PbAs2O6 (space group P-31m) by PBEsol -> cell volume 115.2 Å³, number of atoms in the cell 9, volume per atom 12.80 Å³
Cu5Ag4O10 (space group P-1) by SCAN -> unit cell volume 228.4 Å³, number of atoms in the cell 19